HSE06 hybrid DFT gives interstitial Cl in amorphous Al2O3 (remark: this method failed its lab check; a learned potential made the glass) a σ of ε(+1/0) − E$_{VBM}$ over sites of 0.50 eV, a σ of ε(0/-1) − E$_{VBM}$ over sites of 0.22 eV and a σ of ε(+1/-1) − E$_{VBM}$ over sites of 0.32 eV.